Compound  Symmetry  System  Functional  Remark  Result
Hf<sub>2</sub>S<sub>7</sub>SeSn<sub>2</sub>  P3m1, trigonal  neutral hafnium vacancy (site 1 of 2), 36 atoms per supercell, pure elements as reference  SevenNet-0 (machine-learned potential)  doubtful: it includes the strain energy of another functional's geometry  formation energy E<sub>f</sub> 6.55 eV
AgAsNiO<sub>5</sub>  P-1, triclinic  -  r²SCAN+U  without LO-TO splitting  ω<sub>max</sub>(Γ) 840 cm-1